Crystal; Space group; Method; Result
AgIn₂Sn₂; I4/mmm, #139; optB88-vdW; "volume of the conventional unit cell 264.0 Å³; number of atoms in the cell 10; volume per atom 26.40 Å³"
NiPd₂Cu₅; I4/mmm, #139; r2SCAN; volume of the conventional unit cell (16 atoms) 195.8 Å³
PtAg₂NiSi₄; Pm, #6; PBE; "volume of the conventional unit cell 134.3 Å³; number of formula units Z 1; volume per atom 16.79 Å³"
BaMn₂P₂O₈; P-3, #147; PBE+U; "volume of the conventional unit cell 214.6 Å³; number of atoms in the cell 13; volume per atom 16.51 Å³"